Compound & Symmetry & Case & Method & Result \\
\hline
Ca3Pt7Si2 & R-3m & - & r2SCAN & average volume of calcium atoms by Bader partitioning 13.3 Å³; average volume of platinum atoms by Bader partitioning 22.6 Å³; average volume of silicon atoms by Bader partitioning 8.8 Å³ \\
orthorhombic SrMgNi$_2$In$_4$ & Amm2 & - & r2SCAN & volume-specific absorption cross-section σ$_{abs}$/V of a small sphere in H₂O (400–700 nm) 15 μm²/μm³; volume-specific absorption cross-section σ$_{abs}$/V of a small sphere in H₂O (700–1350 nm) 5.6 μm²/μm³ \\
(100)-oriented orthorhombic La$_4$Pd$_3$Si surface & Pmm2 & terminated by a half layer of La$_2$Pd$_2$, with La$_2$PdSi beneath & r2SCAN & vacuum work function 2.7 eV \\
orthorhombic LaAtBr & Cmcm & - & r2SCAN+rVV10 & reflection dip wavelength λ$_{dip}$ 450 nm; dip reflectance 13 % \\
hexagonal RuBe$_2$ & P6$_3$/mmc & - & r2SCAN & site-resolved magnetic moment (Ru) 0.32 μ_B \\
orthorhombic Cu$_3$VTe$_2$Se$_2$ & Cmm2 & - & r2SCAN & ΔE$_f$ -0.4 eV/atom \\
La2Pt4Ga5 & Fmmm & - & r2SCAN & Fermi-level DOS projected onto La 5d orbitals (per eV per La atom) 0.38; Fermi-level DOS projected onto La 4f orbitals (per eV per La atom) 0.072; Fermi-level DOS projected onto Pt 5d orbitals (per eV per Pt atom) 0.19; Fermi-level DOS projected onto Ga 4s orbitals (per eV per Ga atom) 0.033; Fermi-level DOS projected onto Ga 4p orbitals (per eV per Ga atom) 0.27 \\
(111)-oriented tetragonal Zr$_2$VAl$_3$ surface & P4/mmm & - & r2SCAN & vacuum work function 3.8 eV \\